We ran r²SCAN+rVV10 on LuCmTe3 (Cmcm, #63) and found that its volume of the conventional unit cell (20 atoms) is 627.0 Å³ and its volume per atom is 31.35 Å³.